Calculations on Sr8RhSi2O14 (C2) with r2SCAN yield a principal EFG component Vzz at the Rh site of -12.4 ×10²¹ V/m², a (Vxx − Vyy)/Vzz at the Rh site of 0.12, a principal EFG component Vzz at the Si site of -0.49 ×10²¹ V/m² and a (Vxx − Vyy)/Vzz at the Si site of 0.48.
Calculations on ZrAs deposited on ZnO(000-1) with r2SCAN with HSE06 band edges (remark: this method failed its lab check) yield an electron injection barrier of -0.14 eV and a hole injection barrier of 2.64 eV.
Calculations on Ca2Bi (P4/nmm) with HSE06 yield a calculated band gap of 0.00 eV.
Calculations on Rb2CaCdSb2 (Ibam) with r2SCAN+rVV10 yield an energy above the convex hull of 0.0 meV per atom, a cohesive energy of 2.56 eV per atom, a density of 4.28 g/cm3 and a formation energy with SOC of -0.756 eV per atom.
With r2SCAN, we obtain for ScHf2Mn9 (P1) a G of 64.6 GPa, a Young modulus of 148 GPa, a Poisson's ratio (μ) of 0.15, a density of 7.71 g/cm3, a bulk modulus B of 69.4 GPa and a universal elastic anisotropy index of 0.11.
Calculations on AgBi2O3F (P21/m) with HSE06 yield a calculated smallest direct band-gap energy Eg,dir of 2.88 eV, a calculated Eg^SOC of 2.30 eV and a calculated min. direct gap (incl. SOC) of 2.65 eV.
With HSE06 + spin-orbit coupling, we obtain for Ag2HgSiSeS3 (Cm) a relaxation-time-normalized electrical conductivity of the undoped crystal along its most conductive axis at 900 K of 0.0022 ×10¹⁸ per Ω m s, a second-largest principal value of intrinsic σ/τ at 900 K of 0.0021 ×10¹⁸ per Ω m s and a σ3/τ (undoped, 900 K) of 0.0012 ×10¹⁸ per Ω m s.
Calculations on SnFCl (P4/nmm) with PBEsol yield a minimum optical phonon frequency ω_min at the Γ point (imaginary modes negative) of -51.92 1/cm.
Calculations on Sr3GeO5 (I4cm) with HSE06 yield a calculated band gap of 4.45 eV.
Calculations on LaPdPtZn (R3m) with r2SCAN yield a spectral position of the reflectivity minimum of 540 nm and a R_min at the reflectivity dip of 39 %.
Calculations on Mn2Al (I4/mmm) with r2SCAN yield an elastic tensor component C11 of 178 GPa, an elastic tensor component C12 of 29.4 GPa, an elastic tensor component C13 of 60.0 GPa, an elastic tensor component C33 of 127 GPa, an elastic tensor component C44 of 107 GPa and an elastic tensor component C66 of 86.3 GPa.
Calculations on Lu2ZnTiO6 (R-3) (lattice fixed to that of La2ZnTiO6) with PBEsol yield a minimum optical phonon frequency ω_min at the Γ point (imaginary modes negative) of 105.5 1/cm, a one-third of the trace of the high-frequency dielectric tensor of 5.283, an orientationally averaged refractive index in the long-wavelength limit of 2.299 and a ne − no of 0.017.
With r2SCAN, we obtain for CaGa4O7 (Pmn21) (remark: signs depend on the cell's orientation) a second harmonic generation (SHG) coefficient d31 of -1.35 pm/V, a second harmonic generation (SHG) coefficient d33 of 0.71 pm/V and a second harmonic generation (SHG) coefficient d32 of 0.20 pm/V.
Calculations on Y4Te3S4 (C2/m) with r2SCAN+rVV10 yield an energy above the convex hull of 0.0 meV per atom, a cohesive energy of 5.38 eV per atom, a density of 4.76 g/cm3 and a formation energy with SOC of -1.991 eV per atom.
Calculations on the (100) surface plane of Pt5SnSi (P4/mmm) (terminated by a half layer of Pt2Sn over Pt3Si) with r2SCAN yield an E_vac − EF of 4.70 eV.
With GW (G0W0 from r2SCAN), we obtain for Bi3(TeO6)(BO3) (P63) a calculated band gap of 4.50 eV.
Calculations on Ba3AgSbO6 (R-3c) with r2SCAN yield a per cent change in a-axis length for a unit-cell volume change of 1 per cent of 0.35 and a Δc/c0 in percent at a ΔV/V0 of 1% of 0.30.
Calculations on Na2NpVO6 (C2/m) with r2SCAN+U yield a magnitude of ms(Np) with SOC of 0.92 μB and a magnitude of ms(V) with SOC of 0.76 μB.
With r2SCAN+rVV10, we obtain for C2H10CdCl4N2 (P21/c) a principal EFG component Vzz at the N site of 2.34 ×10²¹ V/m², a (Vxx − Vyy)/Vzz at the N site of 0.11, an abs(CQ) for N of 1.16 MHz, a highest NQR transition frequency for N of 0.898 MHz, a principal EFG component Vzz at the Cd site of -5.17 ×10²¹ V/m² and a (Vxx − Vyy)/Vzz at the Cd site of 0.16.
With PBEsol, we obtain for InAl5As3Sb3 (P3m1) a minimum optical phonon frequency ω_min at the Γ point (imaginary modes negative) of 31.98 1/cm.
With HSE06, we obtain for a vacant Y site (Va_{Y}) in Y3CuO6 (P-1) (2i site at (0.39, 0.47, 0.73)) (remark: further charges may be stable) an ε(+2/+1) − Ev of 0.35 eV, an Ec − ε(+2/+1) of 1.91 eV, an ε(+1/0) − Ev of 0.46 eV, an Ec − ε(+1/0) of 1.80 eV, an ε(0/-1) − Ev of 1.20 eV and an Ec − ε(0/-1) of 1.06 eV.
Calculations on spinel ZnCo2O4 (temperature: 300) with PBEsol yield a lattice thermal conductivity κl parallel to c at room temperature from Boltzmann transport calculations with the PBEsol functional of 49.94 W m⁻¹ K⁻¹.
Calculations on Zr2Cu2Au (P4/mbm) with r2SCAN yield a 400–700 nm absorption cross section per volume of a sphere in water in the small-particle limit of 14 μm²/μm³ and a 700–1350 nm absorption cross section per volume of a sphere in water in the small-particle limit of 6.6 μm²/μm³.
Calculations on LiAuF6 (R-3) with r2SCAN shifted to the HSE06 gap yield an E_onset (direct absorption, α = 1/μm) of 4.37 eV, a calculated absorption onset relative to the band gap of 0.09 eV, an E_onset (direct absorption, α = 10/μm) of 4.57 eV, a direct optical absorption coefficient α at λ = 589 nm of 0.00 per μm and an ideal PCE at 0.5 μm absorber thickness (direct transitions only) of 0.0 %.
Calculations on the (001) surface plane of Ba2MgAl2As4 (C2/m) (terminated by Ba over As) with r2SCAN+rVV10 (remark: The ionisation energy lies outside the usual range, so it may be wrong) yield a γ_surf of 0.82 J/m².
Calculations on SnGe2Se6 (C2/c) with r2SCAN + spin-orbit coupling yield a VB spin splitting of 0.00 meV, a spin-splitting coefficient αVB of 0.00 eV Å, a spin-orbit-induced spin splitting in the conduction band of 0.00 meV and a spin-splitting strength α in the conduction band of 0.00 eV Å.
With vdW-DF3-opt2, we obtain for chalcopyrite LiGaTe2 (I-42d) a ΔEf of -0.59 eV per atom.
Calculations on Mo6RuAlC4 (P-6m2) with LAK yield a near-Fermi-level density of states (DOS, window half-width ≈ 0.4 eV) of 0.632 states/eV per atom.
With r2SCAN with HSE06 band edges, we obtain for Eu on Zn's site in Zn2As2O7 (C2/c) (site 8f at 0.16 0.32 0.17) an emission bandwidth at room temperature for hole capture by a center of charge 0 of 0.48 eV.
With DD-r2SCANH with spin-orbit coupling, we obtain for zinc-blende AlAs (F-43m) (on the r2SCAN structure) a calculated band gap of 2.26 eV. When it is measured, the band gap is 2.15 eV (zincblende, 298 K).
With r2SCAN+rVV10, we obtain for Ba5OS4 (I4) a ratio of bulk modulus to shear modulus of 1.75, a speed of longitudinal sound waves of 4.20 km s⁻¹, a shear wave velocity of 2.39 km s⁻¹, a mean sound speed of 2.66 km s⁻¹, a θ_Debye of 253 K and a glass limit of κ_lat of 0.51 W m⁻¹ K⁻¹.
Calculations on Ho2RhGe2 (C2/m) with r2SCAN yield a bulk modulus of 106 GPa.